DFT results

At the AM05 level, AlB2-type tantalum diboride (P6/mmm) shows a cell volume (3 atoms) of 27.02 Å³. At the GGA-PBEsol level, caesium diuranate (C2/m) shows a cell volume (22 atoms) of 429.2 Å³. At the PET-OMAD-S (machine-learned potential) level, CdPbP2 (I-42d) shows a unit cell volume of 423.9 Å³ and a number of formula units Z of 4. At the r²SCAN level, chalcopyrite copper aluminium ditelluride shows a unit-cell volume of 440.8 Å³ and a number of atoms in the cell of 16. At the r²SCAN level, BaAu$_{2}$F$_{12}$ (P$\bar{4}$3m) shows a conventional cell volume (60 atoms) of 1082 Å³. According to PET-OMat-S (machine-learned potential), Sr$_{2}$CuCrO$_{4}$ (P4/mmm) (remark: not the ground state) has a volume of the unit cell of 112.0 Å³ and a number of formula units Z of 1. According to SevenNet-l3i5+D3(BJ) (machine-learned potential), β-gallium monosulfide has a cell volume V (8 atoms) of 171.9 Å³. At the DFT-LDA level, ordered Mg$_{0.5}$Zn$_{0.5}$Se (P6$_{3}$mc) shows a conventional cell volume (8 atoms) of 192.2 Å³. According to GGA-PBEsol, ordered PtCuTe$_{1.5}$S$_{0.5}$ (I4/mmm) has a volume of the unit cell of 304.3 Å³ and a number of atoms in the cell of 16. At the AM05 level, Au2Te2Se (C2/m) shows a volume of the conventional unit cell (Z = 2) of 229.8 Å³. According to SOGGA, Mg3Pt6CoNi2 (C2/m) has a cell volume (Z = 2) of 330.4 Å³. At the GGA-PBEsol level, Ra2LaOsO6 (Fm-3m) shows a volume of the conventional unit cell of 639.8 Å³ and a number of formula units Z of 4. At the BEEF-vdW level, TaW$_{2}$Mo$_{2}$ (I4/mmm) shows a conventional cell volume (10 atoms) of 164.5 Å³ and a volume per atom of 16.45 Å³. At the r²SCAN level, CsCo$_{20}$Ge$_{6}$ (P$\bar{3}$m1) shows a unit cell volume of 365.3 Å³ and a number of formula units Z of 1. According to SevenNet-0 (machine-learned potential), Mo$_{4}$Pd$_{3}$Pt$_{5}$ (C2) has a unit cell volume of 368.6 Å³, a number of formula units Z of 2 and a volume per atom of 15.36 Å³. At the SevenNet-l3i5 (machine-learned potential) level, CsPbInBr$_{5}$Cl (P1) shows a unit-cell volume of 392.4 Å³ and a number of formula units Z of 1.